r²SCAN run on Y6C2O2N (C2/m) finished: average volume per atom = 16.7 Å³/atom